{"formula": "C16H22N2O20P4Zn3", "sg": "P-1", "xc": "r2SCAN+SOC", "spin-splitting energy ΔE (VB) [meV]": 0.00, "valence-band linear Rashba/Dresselhaus spin-splitting coefficient [eV Å]": 0.00, "conduction-electron spin splitting [meV]": 0.00, "spin-splitting strength α in the conduction band [eV Å]": 0.00}
{"formula": "KCu2Br2Cl", "sg": "Cmcm", "xc": "r2SCAN+SOC", "spin-splitting energy ΔE (VB) [meV]": 0.00, "valence-band linear Rashba/Dresselhaus spin-splitting coefficient [eV Å]": 0.00, "conduction-electron spin splitting [meV]": 0.00, "spin-splitting strength α in the conduction band [eV Å]": 0.00}
{"formula": "Rb3IO4", "sg": "Imm2", "xc": "r2SCAN+SOC", "spin-splitting energy ΔE (VB) [meV]": 1, "valence-band linear Rashba/Dresselhaus spin-splitting coefficient [eV Å]": 0.06, "conduction-electron spin splitting [meV]": 8, "spin-splitting strength α in the conduction band [eV Å]": 0.13}
{"formula": "Ca2Li2Si2O7", "sg": "P6_122", "xc": "r2SCAN+SOC", "spin-splitting energy ΔE (VB) [meV]": 3, "conduction-electron spin splitting [meV]": 0.00}
{"formula": "RhGaO3", "sg": "Cmc2_1", "xc": "r2SCAN+SOC", "spin-splitting energy ΔE (VB) [meV]": 100, "conduction-electron spin splitting [meV]": 46}
{"formula": "Ag3Rh(PO4)2", "sg": "C2/m", "xc": "r2SCAN+SOC", "spin-splitting energy ΔE (VB) [meV]": 0.00, "valence-band linear Rashba/Dresselhaus spin-splitting coefficient [eV Å]": 0.00, "conduction-electron spin splitting [meV]": 0.00, "spin-splitting strength α in the conduction band [eV Å]": 0.00}
{"formula": "BaCa3S4", "sg": "P63/mmc", "xc": "r2SCAN+SOC", "spin-splitting energy ΔE (VB) [meV]": 0.00, "valence-band linear Rashba/Dresselhaus spin-splitting coefficient [eV Å]": 0.00, "conduction-electron spin splitting [meV]": 0.00, "spin-splitting strength α in the conduction band [eV Å]": 0.00}
{"formula": "YPbKCl6", "sg": "P-31c", "xc": "r2SCAN+SOC", "spin-splitting energy ΔE (VB) [meV]": 0.00, "valence-band linear Rashba/Dresselhaus spin-splitting coefficient [eV Å]": 0.00, "conduction-electron spin splitting [meV]": 0.00, "spin-splitting strength α in the conduction band [eV Å]": 0.00}
{"formula": "C9H14ClNO4", "sg": "P-1", "xc": "r2SCAN+SOC", "spin-splitting energy ΔE (VB) [meV]": 0.00, "valence-band linear Rashba/Dresselhaus spin-splitting coefficient [eV Å]": 0.00, "conduction-electron spin splitting [meV]": 0.00, "spin-splitting strength α in the conduction band [eV Å]": 0.00}
{"formula": "HgScC2O6", "sg": "P-1", "xc": "r2SCAN+SOC", "spin-splitting energy ΔE (VB) [meV]": 0.00, "valence-band linear Rashba/Dresselhaus spin-splitting coefficient [eV Å]": 0.00, "conduction-electron spin splitting [meV]": 0.00, "spin-splitting strength α in the conduction band [eV Å]": 0.00}
{"formula": "Sr2Se3", "sg": "C2/c", "xc": "r2SCAN+SOC", "spin-splitting energy ΔE (VB) [meV]": 0.00, "valence-band linear Rashba/Dresselhaus spin-splitting coefficient [eV Å]": 0.00, "conduction-electron spin splitting [meV]": 0.00, "spin-splitting strength α in the conduction band [eV Å]": 0.00}
{"formula": "lead(II) tellurate (PbTeO4)", "sg": "C2/c", "xc": "r2SCAN+SOC", "spin-splitting energy ΔE (VB) [meV]": 0.00, "valence-band linear Rashba/Dresselhaus spin-splitting coefficient [eV Å]": 0.00, "conduction-electron spin splitting [meV]": 0.00, "spin-splitting strength α in the conduction band [eV Å]": 0.00}
{"formula": "Cu2CeK2Se4", "sg": "C2/m", "xc": "r2SCAN+SOC", "spin-splitting energy ΔE (VB) [meV]": 0.00, "valence-band linear Rashba/Dresselhaus spin-splitting coefficient [eV Å]": 0.00, "conduction-electron spin splitting [meV]": 0.00, "spin-splitting strength α in the conduction band [eV Å]": 0.00}
{"formula": "RbZnScBr6", "sg": "P312", "xc": "r2SCAN+SOC", "spin-splitting energy ΔE (VB) [meV]": 14, "valence-band linear Rashba/Dresselhaus spin-splitting coefficient [eV Å]": 0.06, "conduction-electron spin splitting [meV]": 0.00}
{"formula": "CaBaSiS4", "sg": "P2_1/m", "xc": "r2SCAN+SOC", "spin-splitting energy ΔE (VB) [meV]": 0.00, "valence-band linear Rashba/Dresselhaus spin-splitting coefficient [eV Å]": 0.00, "conduction-electron spin splitting [meV]": 0.00, "spin-splitting strength α in the conduction band [eV Å]": 0.00}
{"formula": "Sn4Sr3BaO12", "sg": "Pm", "xc": "r2SCAN+SOC", "spin-splitting energy ΔE (VB) [meV]": 0.00, "conduction-electron spin splitting [meV]": 0.00}
{"formula": "C14H20N2NaO2P", "sg": "Cc", "xc": "r2SCAN+SOC", "spin-splitting energy ΔE (VB) [meV]": 0.00, "conduction-electron spin splitting [meV]": 0.00}
{"formula": "W2ZnMgN4", "sg": "P-3m1", "xc": "r2SCAN+SOC", "spin-splitting energy ΔE (VB) [meV]": 0.00, "valence-band linear Rashba/Dresselhaus spin-splitting coefficient [eV Å]": 0.00, "conduction-electron spin splitting [meV]": 0.00, "spin-splitting strength α in the conduction band [eV Å]": 0.00}
{"formula": "C14H18Br2HgN2", "sg": "P-1", "xc": "r2SCAN+SOC", "spin-splitting energy ΔE (VB) [meV]": 0.00, "valence-band linear Rashba/Dresselhaus spin-splitting coefficient [eV Å]": 0.00, "conduction-electron spin splitting [meV]": 0.00, "spin-splitting strength α in the conduction band [eV Å]": 0.00}
{"formula": "Cs2(UO2)2(SO4)3", "sg": "P-421m", "xc": "r2SCAN+SOC", "spin-splitting energy ΔE (VB) [meV]": 4, "valence-band linear Rashba/Dresselhaus spin-splitting coefficient [eV Å]": 0.06, "conduction-electron spin splitting [meV]": 3}
{"formula": "CdZnS2", "sg": "P-4m2", "xc": "r2SCAN+SOC", "spin-splitting energy ΔE (VB) [meV]": 0.00, "conduction-electron spin splitting [meV]": 0.00}
{"formula": "CaSrTe4", "sg": "P4/nbm", "xc": "r2SCAN+SOC", "spin-splitting energy ΔE (VB) [meV]": 0.00, "valence-band linear Rashba/Dresselhaus spin-splitting coefficient [eV Å]": 0.00, "conduction-electron spin splitting [meV]": 0.00, "spin-splitting strength α in the conduction band [eV Å]": 0.00}
{"formula": "Cs2PdSe2O6", "sg": "C2/m", "xc": "r2SCAN+SOC", "spin-splitting energy ΔE (VB) [meV]": 0.00, "valence-band linear Rashba/Dresselhaus spin-splitting coefficient [eV Å]": 0.00, "conduction-electron spin splitting [meV]": 0.00, "spin-splitting strength α in the conduction band [eV Å]": 0.00}
{"formula": "NbLi2O3", "sg": "C2/m", "xc": "r2SCAN+SOC", "spin-splitting energy ΔE (VB) [meV]": 0.00, "valence-band linear Rashba/Dresselhaus spin-splitting coefficient [eV Å]": 0.00, "conduction-electron spin splitting [meV]": 0.00, "spin-splitting strength α in the conduction band [eV Å]": 0.00}
{"formula": "HgAgS", "sg": "C2/m", "xc": "r2SCAN+SOC", "spin-splitting energy ΔE (VB) [meV]": 0.00, "valence-band linear Rashba/Dresselhaus spin-splitting coefficient [eV Å]": 0.00, "conduction-electron spin splitting [meV]": 0.00, "spin-splitting strength α in the conduction band [eV Å]": 0.00}
{"formula": "HgAg2O2", "sg": "P4_32_12", "xc": "r2SCAN+SOC", "spin-splitting energy ΔE (VB) [meV]": 0.00, "conduction-electron spin splitting [meV]": 0.00}
{"formula": "Na3AsBr6", "sg": "P2_1/c", "xc": "r2SCAN+SOC", "spin-splitting energy ΔE (VB) [meV]": 0.00, "valence-band linear Rashba/Dresselhaus spin-splitting coefficient [eV Å]": 0.00, "conduction-electron spin splitting [meV]": 0.00, "spin-splitting strength α in the conduction band [eV Å]": 0.00}
{"formula": "CdGaON", "sg": "Pca21", "xc": "r2SCAN+SOC", "spin-splitting energy ΔE (VB) [meV]": 7, "valence-band linear Rashba/Dresselhaus spin-splitting coefficient [eV Å]": 0.25, "conduction-electron spin splitting [meV]": 0.00}
{"formula": "TiAg8S6", "sg": "Pmn2_1", "xc": "r2SCAN+SOC", "spin-splitting energy ΔE (VB) [meV]": 51, "conduction-electron spin splitting [meV]": 0.00}
{"formula": "tristrontium diarsenide (Sr3As2)", "sg": "Pnma", "xc": "r2SCAN+SOC", "spin-splitting energy ΔE (VB) [meV]": 0.00, "valence-band linear Rashba/Dresselhaus spin-splitting coefficient [eV Å]": 0.00, "conduction-electron spin splitting [meV]": 0.00, "spin-splitting strength α in the conduction band [eV Å]": 0.00}
{"formula": "Bi2CaO4", "sg": "Cm", "xc": "r2SCAN+SOC", "spin-splitting energy ΔE (VB) [meV]": 16, "conduction-electron spin splitting [meV]": 160, "spin-splitting strength α in the conduction band [eV Å]": 0.49}
{"formula": "vanadium dioxide fluoride (VO2F)", "sg": "P1", "xc": "r2SCAN+SOC", "spin-splitting energy ΔE (VB) [meV]": 0.00, "conduction-electron spin splitting [meV]": 1}